[r²SCAN+rVV10] Ca₅Bi₂Se₂S₆ (space group P3̄m1, no. 164): net moment = 0.00 μB/formula unit
[r²SCAN] Fe₃CoAl₄ (space group P1, no. 1): net moment = 0.00 μB/formula unit
[r²SCAN+rVV10] TlFeTe₂ (space group C2/c, no. 15): net moment = 0.00 μB/formula unit
[r²SCAN] Ag₈MgAl₇O₁₆ (space group C2/m, no. 12) (remark: the magnetic order is undecided): net moment = 0.92 μB/formula unit
[PBEsol] Cs₂OsCl₃Br₃ (space group Fmm2, no. 42) (remark: another spin order may be lower): net moment = 2.00 μB/formula unit
[PBEsol] LiNiPO₄ (space group Pnma, no. 62) (remark: in its own antiferromagnetic order): net moment = 0.00 μB/formula unit
[r²SCAN] Ac3PdO6 (space group P-1): net moment = 0.00 μB/formula unit
[r²SCAN+U+rVV10] TlVBr₄ (space group C2/m, no. 12): net moment = 2.00 μB/formula unit
[r²SCAN] Na2Li4V2O7 (space group C2): net moment = 0.00 μB/formula unit
[r²SCAN] Ca₃Ge₂Si(BO₃)₆ (space group P1̄, no. 2): net moment = 0.00 μB/formula unit
[r²SCAN+rVV10] ZnIn₂SnO₆ (space group Pcca, no. 54): net moment = 0.00 μB/formula unit
[r²SCAN+rVV10] OsIr₃ (space group Pm3̄m, no. 221): net moment = 0.00 μB/formula unit
[r²SCAN] Ba3O2(O2) (space group I4mm): net moment = 0.00 μB/formula unit
[r²SCAN+rVV10] Tl₂Hg₃Se₄ (space group C2/c, no. 15): net moment = 0.00 μB/formula unit
[HSE06] rutile GeO2 (space group P42/mnm): net moment = 0.00 μB/formula unit
[r²SCAN] Hf₂ZnN (space group Cmcm, no. 63): net moment = 0.00 μB/formula unit
[HSE06] EuZn₂Sn₂ (space group P4/nmm, no. 129) (remark: other calculations of this phase find no net moment): net moment = 6.97 μB/formula unit
[HSE06] ZnAl₂GeN₄ (space group I4̄2m, no. 121): net moment = 0.00 μB/formula unit
[r²SCAN+rVV10] IrZnAl2 (space group Fm-3m): net moment = 0.00 μB/formula unit
[r²SCAN] Rb₂Ag₄S₃ (space group C2/m, no. 12): net moment = 0.00 μB/formula unit
[PBEsol] TiO₂ (space group C2/m, no. 12): net moment = 0.00 μB/formula unit
[HSE06] TlGa₃O₆ (space group Cm, no. 8): net moment = 0.00 μB/formula unit
[optB88-vdW] FeSO4 (space group Pnma) (remark: in its own antiferromagnetic order): net moment = 0.00 μB/formula unit
[r²SCAN+D4] MnV₂O₄ (space group Fd3̄m, no. 227): net moment = 3.00 μB/formula unit